rhombohedral Bi (space group R-3m, #166) by r²SCAN -> volume of the conventional unit cell (hexagonal axes, 6 atoms) 221.0 Å³, volume per atom 36.83 Å³
BaMnSnSb (space group Cmcm, #63) by HSE06 -> cell volume V 492.9 Å³, number of formula units Z 4, volume per atom 30.81 Å³
MgHg₃RhNi (space group C2/m, #12) by GGA-PBEsol -> conventional cell volume (12 atoms) 235.0 Å³, volume per atom 19.58 Å³
MgCu2-type SrAl₂ by r²SCAN -> volume of the conventional unit cell (24 atoms) 564.0 Å³